DFT results

r²SCAN run on CoMnB2 (space group P2_1/m, no. 11) (remark: metallic, and in good metals electrons carry most of the heat) finished: bulk over shear modulus = 1.67, longitudinal sound speed = 8.18 km/s, transverse sound speed = 4.72 km/s, mean sound speed = 5.24 km/s, Debye temperature = 779 K, minimum lattice thermal conductivity = 2.4 W/(m K)
r²SCAN run on Ir2Y2Ge (space group C2/c, no. 15) finished: volume = 20.1 Å³/atom
r²SCAN+U run on V4SiCO8 (space group P-1, no. 2) finished: density = 3.82 g/cm³
r²SCAN shifted to the HSE06 gap run on TaCa2Na3O6 (space group Fddd, no. 70) finished: refractive index at 589 nm (along a) = 1.83, refractive index at 589 nm (along b) = 1.85, refractive index at 589 nm (along c) = 1.85
r²SCAN run on PaCeBa2N4 (space group P2/m, no. 10) finished: site moments (Ce) = 0.17 μB
HSE run on IrSbS1−xTex (x = 0.5) (space group P2_13, no. 198), random substitutional alloy finished: computed band gap = 1.67 eV
r²SCAN run on AlCo2Si (space group Fm-3m, no. 225) (remark: metallic, and in good metals electrons carry most of the heat) finished: bulk over shear modulus = 1.81, longitudinal sound speed = 7.61 km/s, transverse sound speed = 4.29 km/s, mean sound speed = 4.78 km/s, Debye temperature = 643 K, minimum lattice thermal conductivity = 1.8 W/(m K)
MACE-MPA-0 (machine-learned potential) run on AgGdS2 (space group R-3m, no. 166) finished: shear modulus (Hill average) = 16.38 GPa, Young's modulus (Hill average) = 45.10 GPa, elastic constant C11 = 108.6 GPa, elastic constant C12 = 48.92 GPa, elastic constant C13 = 43.50 GPa, elastic constant C33 = 71.97 GPa